Calculated properties

Formula, Space group, System, Method, Remark, Result, measured
WFeP8, P-31c, -, r²SCAN, -, reflectivity for light of wavelength 450 nm 48 %; reflectivity for light of wavelength 550 nm 46 %; reflectivity for light of wavelength 633 nm 46 %; reflectivity for light of wavelength 650 nm 46 %, -
MgC2S2O6F6, R-3, -, r2SCAN+rVV10, -, largest phonon frequency in the Brillouin zone 1330 cm^-1; highest zone-center longitudinal optical phonon frequency 1330 cm^-1; phonon band centre 532 cm^-1; Debye temperature from the first moment of the phonon density of states 1020 K; width of the largest phonon bandgap 261 cm^-1; phonon zero-point energy E_ZP 98.8 meV/atom, -
HfV₂O₇, "Pa-3, cubic", "F_O defect, on the 24d position, fractional coordinates 0.06, 0.7, 0.41", r2SCAN with HSE06 band edges, further charges may be stable, number of unpaired electrons in the +1 charge state 0.00; number of unpaired electrons in the 0 charge state 1, -
Zn₄As₂IBr, "I-4, tetragonal", "(100) biaxial strain, ε = -0.8%", evGW0@r2SCAN, -, computed direct band gap 2.500 eV, -
LiMnInCl₆, "P4₂nm, tetragonal", -, r2SCAN+U, -, 3d orbital population per Mn atom (occupied states) 5.2; band center ε_3d − E_VBM of occupied Mn states -2.60 eV; 5s orbital population per In atom (occupied states) 0.8; band center ε_5s − E_VBM of occupied In states -6.64 eV; 5p orbital population per In atom (occupied states) 1.4; 3p orbital population per Cl atom (occupied states) 5.6, -
Pt2Cu5, C2/m, "neutral Pt vacancy, Pt-rich", r²SCAN, -, formation energy of the unrelaxed defect 1.60 eV; change in total magnetization 0.0 μ_B, -
Li5CoN3, C2/m, "neutral N vacancy, N-rich", r²SCAN, -, E_f 1.02 eV, -
Fr4Mg3H10, Cmce, -, r²SCAN, -, convex hull distance ΔE_hull 0.0 meV/atom; mass density 4.92 g/cm^3; formation energy with SOC -0.307 eV/atom, -
Ta₃Mo₃Sb₂, "R32, rhombohedral", -, GGA-PBEsol, -, frequency of the lowest Γ-point optical mode (negative values denote imaginary frequencies) 100.5 cm^-1; phonon resistivity ρ_ph perpendicular to c at T = 300 K 28.44 μΩ·cm; phonon-limited resistivity along the c axis at 300 K 27.50 μΩ·cm; e-ph coupling constant 0.457; electron mean free path at 300 K 4.861 nm, -
(212) UMoC₂ surface, "Pnma, orthorhombic", -, GGA-PBEsol, -, WF 3.45 eV, -
TlBr(110)/SiGe(110) stack, -, -, r2SCAN+rVV10, -, work per unit area to separate the interface into two free surfaces 0.75 J/m²; minimum atom–atom distance between film and substrate 2.42 Å, -
GaAl₃BAs₅, "R3m, rhombohedral", -, r²SCAN, -, mass density 4.216 g/cm^3; avg. NN distance r_NN 2.340 Å; unit cell dimension a 3.900 Å; lattice parameter c 48.09 Å; avg. NN distance at the Ga site (4 neighbors) 2.422 Å, -
C₁₂H₈Cl₂N₄Ni, "P2₁/c, monoclinic", -, r2SCAN+rVV10, -, C–H nearest-neighbor distance 1.08 Å; C–N nearest-neighbor distance 1.16 Å; nearest-neighbour C–C distance 1.38 Å; Ni–N nearest-neighbor distance 2.09 Å; Ni–Cl nearest-neighbor distance 2.40 Å, -
La₅SnBi₄, "I4/m, tetragonal", -, r2SCAN+rVV10, -, ρλ along the worst axis 46.0 ×10⁻¹⁶ Ω m², -
Na₃CaB₅O₁₀, "P-1, triclinic", -, r²SCAN, -, convex hull distance ΔE_hull 3 meV/atom; cohesive energy per atom 6.02 eV/atom; mass density 2.44 g/cm^3, "density 2.429 g/cm³ (single crystal, calculated from X-ray cell, X-ray diffraction)"
Sc₃BO₆, "Cmc2₁, orthorhombic", absolute temperature 300 K, r²SCAN, -, upper cut-off frequency enclosing 50% of the integrated spectral thermal conductivity κ(ω) for 100 nm grains 105 cm^-1; upper cut-off frequency enclosing 90% of the integrated spectral thermal conductivity κ(ω) for 100 nm grains 354 cm^-1, -
LaY₂Pd₂AgIn₃, "Amm2, orthorhombic", -, r²SCAN, -, incompressibility 83 GPa, -
β-LiVPO₅, -, "Zn_Li defect, 1 in every 4 substituted", PBEsol+U, -, total spin magnetic moment of the cell 5 μ_B; maximum spin magnetic moment on a single atom 1.399 μ_B, -
Rh₂ZnGe, "Fm-3m, cubic", -, r²SCAN, -, 11 component of the elastic stiffness tensor in Voigt notation 293 GPa; 12 component of the elastic stiffness tensor in Voigt notation 166 GPa; 44 component of the elastic stiffness tensor in Voigt notation 68.5 GPa, -
SrInGe, "C2/m, monoclinic", -, r²SCAN, -, atomic volume 27.2 A^3/atom, -
YNi4P3, P4/mmm, -, r²SCAN, -, reflectivity for light of wavelength 450 nm 40 %; reflectivity for light of wavelength 550 nm 45 %; reflectivity for light of wavelength 633 nm 45 %; reflectivity for light of wavelength 650 nm 45 %, -
CsGdS₄, "P4/nbm, tetragonal", -, r2SCAN+rVV10, -, conduction-band effective mass 0.72 m_0, -
DyErCl₆, "C2, monoclinic", -, HSE06, 4f levels left out, computed electronic band gap 6.00 eV, -
Ag2FeSiS4, Pc, -, r²SCAN, -, Curie–Weiss temperature -34 K, -